DFT results

Formula	Space group	Functional	Result
antiperovskite AgFe$_{3}$N	-	r2SCAN meta-GGA	energy above the convex hull 117 meV per atom; E$_{coh}$ 4.29 eV/atom; DOS(E$_{F}$) 0.51 per eV per atom; γ$_{band}$ 5.95 mJ/(mol K²); density 8.23 g cm⁻³
monoclinic Ni$_{3}$La$_{2}$Si$_{2}$	C2/m, #12	PBEsol+DMFT	Sommerfeld coefficient 13.328 mJ/(mol K²)